DFT-r2SCAN gives tetragonal SnLa2O2 [I4/mmm] a bare conduction-electron plasma energy Ep of 4.04 eV, a smallest principal value of unscreened ħω_p of 0.55 eV, a lowest plasmon energy ħω_pl of 2.00 eV, a photon-energy span of the clear window above the plasmon of 0.66 eV, a solar absorptance at zero transmittance of 51 % and a visible light transmittance of a 10 nm film of 90 %.
r²SCAN+rVV10 predicts that SrAg2Sb2 [P4/nmm] has a bare conduction-electron plasma energy Ep of 4.37 eV, a smallest principal value of unscreened ħω_p of 1.51 eV, a lowest plasmon energy ħω_pl of 1.79 eV, a photon-energy span of the clear window above the plasmon of 0.00 eV and a solar absorptance at zero transmittance of 49 %.